First-principles data

formula, space group, theory, unit cell volume [Å³], number of formula units Z, volume per atom [Å³]
Pb2WMoO8, I-4, PET-OMat-S (machine-learned potential), 375.4, 2, 15.64